DFT results

Calculations on the calcium selenide Ca4Se3 in #166 (start: PBEsol) with G0W0 from PBEsol yield a G_0W_0(PBEsol) QP spectral weight Z at the Fermi energy of 0.615, a G0W0 band narrowing at the Fermi level (PBEsol starting point) of -30 % and an occupied bandwidth from G₀W₀ on top of PBEsol of 2.10 eV.